Calculated properties

When Fe2 Ni2 O9 Te2 (P321) is calculated with r2SCAN+U+rVV10, the cell volume V is 193.0 Å³ and the number of formula units Z is 1.
When Bi1 Mg2 N4 Nb1 (I$\bar{4}$m2) is calculated with PBEsol, the cell volume V (16 atoms) is 191.0 Å³.
When L10 NiPt is calculated with r2SCAN, the cell volume V is 26.28 Å³ and the number of atoms in the cell is 2.
We ran r2SCAN on Cs1 Te2 V1 (C2/c) and found that its cell volume V is 664.5 Å³ and its number of formula units Z is 4.
When NiTiTe2 (Cmce) is calculated with r2SCAN+rVV10, the cell volume V is 725.4 Å³ and the number of atoms in the cell is 32.
When Ag3 Br2 H1 (P$\bar{3}$m1) is calculated with PBE, the cell volume V (6 atoms) is 118.0 Å³.
When ordered Al$_{0.5}$In$_{0.5}$N (R$\bar{3}$m) is calculated with PET-MAD-S 1.6 (machine-learned potential), the cell volume V (hexagonal axes) is 124.4 Å³ and the number of atoms in the cell is 12.
When Zn2SiSe4 (I-42m) is calculated with r2SCAN+rVV10, the cell volume V (Z = 2) is 328.9 Å³.
We ran MACE-MPA-0+D3(BJ) (machine-learned potential) on Al2 In2 P1 Sb3 (Pmm2) and found that its cell volume V (8 atoms) is 232.2 Å³.
When Hf1 Ni1 Se4 (P$\bar{3}$m1) is calculated with r2SCAN+rVV10, the cell volume V (48 atoms) is 1032 Å³ and the volume per atom is 21.49 Å³.
When In2 N1 Sb1 (P$\bar{4}$m2) is calculated with SCAN, the cell volume V (4 atoms) is 94.96 Å³.
When Be3 Hg1 Te4 (P$\bar{4}$3m) is calculated with r2SCAN, the cell volume V (Z = 1) is 205.0 Å³.